Within HSE06, tetragonal MgTeO$_4$ in I$\bar{4}$, #82 (same cell size and shape as MgSeO$_4$) is found to have a lowest optical phonon at the zone centre (negative if imaginary) of 117.1 cm⁻¹.
Within r2SCAN+rVV10 shifted to the HSE06 gap, rhombohedral Tm$_3$Na$_3$TeSe$_8$ in R$\bar{3}$m, #166 (remark: 4f levels left out) is found to have a calculated onset above band gap of 0.22 eV, an onset of direct absorption at 10 per μm of 2.37 eV, a direct absorption at 589 nm of 0.00 per μm and an efficiency of an ideal solar cell 0.5 μm thick by direct absorption of 16.3 %.
$\mathrm{v_{B}}$ in YAB (yttrium aluminum borate) (atomic position 9e: 0.56, 0, 0.5) was studied in r2SCAN with HSE06 band edges (remark: further charges may be stable), where its emission width at 300 K (hole capture at charge -3) equals 0.73 eV.
cubic Ni$_4$Ag$_3$SrO$_{12}$ in Im$\bar{3}$, #204 was studied in r2SCAN+U, where its states at the Fermi level per eV per atom of its element (Ag 4d) equals 0.17, its states at the Fermi level per eV per atom of its element (Sr 4d) equals 0.030, its states at the Fermi level per eV per atom of its element (Ni 3d) equals 0.16 and its states at the Fermi level per eV per atom of its element (O 2p) equals 0.28.